DFT results

Formula & Space group & Functional & Monolayer ionization energy [eV] & Monolayer EA [eV] & Monolayer thickness excluding van der Waals radii [Å] & Strain ε of the layer when freed from the bulk [%] & Layer-to-layer distance in the crystal [Å] & Closest interlayer contact distance [Å] \\
\hline
ZrTe2S6 & C2/m & r²SCAN+rVV10 & 6.16 & 4.90 & 3.04 & 0.0 & 5.95 & 3.63 \\